Calculated properties

crystal & symmetry & system & experiment & method & remark & result \\
\hline
YCrS3 & Pnma, no. 62 & temperature: 300 K & - & r2SCAN & - & intragrain lattice thermal conductivity along a for a grain size of 100 nm 2.7 W/m·K; κ_L along b in a single 100 nm grain 2.2 W/m·K; phonon thermal conductivity in the c direction inside one 100 nm grain 2.0 W/m·K \\
Mg4Ag5Ga2 & P2/m, no. 10 & - & - & r2SCAN & - & absorption cross section per particle volume (C_abs/V) for a small sphere immersed in water, 400 to 700 nm 9.8 μm²/μm³; absorption cross section per particle volume (C_abs/V) for a small sphere immersed in water, 700 to 1350 nm 2.8 μm²/μm³ \\
TiNi4Pt & F-43m & - & - & r2SCAN & - & lightness in the CIE L*a*b* color space 83; a* value 1; CIELAB b* (+ yellow, − blue) -1; CIE 1976 a,b chroma 1 \\
C20H32CdN4O6S2 & P-1 & (01-1) surface, ending in H (out of C2O2NH2) over H, 2 H (out of NH2), C2H (out of C3H3), CH2 (out of C3H3), N (out of NH2), 3 H, H, H, C2O2NH (out of C2O2NH2) and C2OH2, from the bulk band edges & - & r2SCAN+rVV10 & - & E_vac − E_CBM 2.17 eV \\
WBO4 & I41/amd, no. 141 & - & - & r2SCAN & - & bulk modulus B_0 281 GPa \\
Ba2IrAu & R3m, no. 160 & - & - & TM & - & density of states within about 0.2 eV of the Fermi energy 0.732 states/eV per atom; average band velocity magnitude at E_F 2.128 10⁵ m/s \\
TlCaO2Cl & P21/m, no. 11 & - & - & r2SCAN & - & electron effective mass at 14° from the normal to the ab plane 0.55 m₀; effective electron mass in the b direction 0.72 m₀; effective electron mass at 14° to the a direction 0.75 m₀ \\
Cu2B2STe3 & C2 & - & - & r2SCAN+D3(BJ) & doubtful: it includes the strain energy of another functional's geometry & formation energy from the elements 0.00 eV per atom \\
BaNiCo3O8 & R-3m, no. 166 & - & - & r2SCAN+U & - & volume per atom 13.6 Å^3/atom \\
Cs2RuBr5Cl & I4mm, no. 107 & - & - & r2SCAN+rVV10 & - & hull distance 3 meV per atom; cohesive energy (E_coh) 3.17 eV per atom; ρ_calc 4.57 g/cm^3 \\
AgMg2InSe4 & I-42m & In on Mg's site & - & HSE06 & further charges may be stable & donor level (1+/0) above E_v 2.18 eV; donor level (1+/0) below E_c 0.04 eV \\
Ti2BN & Cmcm, no. 63 & +0.75% shear deformation between [100] and [010] & - & PET-OMat-S (machine-learned potential) & - & softest optical mode frequency at q = 0 (negative if unstable) 179.8 cm^-1 \\
WPt7 & I4/mmm, no. 139 & - & - & r2SCAN & - & formation energy from the elements -0.15 eV per atom \\
Sr6MnIn(BO3)6(1-12) surface & P-1, no. 2 & terminated by O over O, 2 O, B and Sr & - & r2SCAN+U & - & local magnetic moment of the topmost Mn atoms 3.08 μB \\
antimony & Imm2, no. 44 & - & Sb (R-3m): bulk modulus 38.3 GPa (298 K, isothermal) & r2SCAN+rVV10 & - & bulk modulus B_0 24 GPa \\
BaMgAu & P4/nmm, no. 129 & - & - & PBEsol & - & softest optical mode frequency at q = 0 (negative if unstable) 48.43 cm^-1; ρ_ab (phonon-limited, 300 K) 26.38 μΩ-cm; λ_e-ph 0.522; electronic mean free path at room temperature 5.218 nm \\
boron thiophosphate & I222, no. 23 & S vacancy & - & DD-RSH-CAM & further charges may be stable & donor level (1+/0) above E_v 0.61 eV; donor level (1+/0) below E_c 3.34 eV \\
K5Np2F12 & P-1, no. 2 & - & - & r2SCAN+U & - & computed total gap width in the non-metallic spin channel 6.90 eV \\
Mn6ZnGeN2 & P4/mmm, no. 123 & - & - & r2SCAN & - & volume per atom 12.6 Å^3/atom \\
Sc4PdPtCu2 & R-3m, no. 166 & - & - & r2SCAN & - & absolute value of the nuclear quadrupole coupling constant of copper 0.391 MHz; highest nuclear quadrupole resonance frequency of copper 0.196 MHz \\
Ba3SrCa2F6 & C2/m, no. 12 & - & - & AM05 & - & computed bandgap 0.00 eV \\
Na2MgPdH6 & P4/mmm & - & - & r2SCAN & - & plasma energy 4.22 eV; RMS Fermi velocity 9.65 ×10⁵ m/s; λ × ρ_0 27.4 ×10⁻¹⁶ Ω m²; smallest intraband plasma frequency 0.76 eV; ħω_p (max) 5.15 eV; best-axis ρλ 18.5 ×10⁻¹⁶ Ω m² \\
CdZn3O4 & P3m1 & - & - & r2SCAN & - & Fröhlich coupling constant α for electrons 0.536; polaron binding energy E_pol (electron) 34 meV; electron-polaron mass m_pol 0.17 m₀; valence-band Fröhlich constant 1.89; polaron binding energy for holes 123 meV; m_pol (holes) 3.8 m₀ \\
cadmium tin phosphide chalcopyrite & - & - & - & r2SCAN+rVV10 & - & zz component of the Cd electric-field-gradient tensor in its principal axis system 2.08 ×10²¹ V/m²; quadrupole asymmetry parameter for cadmium 0.00; zz component of the Sn electric-field-gradient tensor in its principal axis system -0.22 ×10²¹ V/m²; quadrupole asymmetry parameter for tin 0.00; zz component of the P electric-field-gradient tensor in its principal axis system -6.16 ×10²¹ V/m²; quadrupole asymmetry parameter for phosphorus 0.78 \\